At the r2SCAN+D4 level, Ag$_3$CuS$_2$ (I4$_1$/a) (biaxial ε$_∥$ = +1.6%, (001) plane) (remark: doubtful) shows an extinction coefficient k at 589 nm of 0.456.